DFT results

r2SCAN meta-GGA predicts that Ti3Eu4LiO12 (P-1) has a computed band gap of the insulating spin channel of 2.60 eV. r2SCAN+U predicts that CsW2O6 (I41/amd) has a computed band gap of the insulating spin channel of 3.60 eV.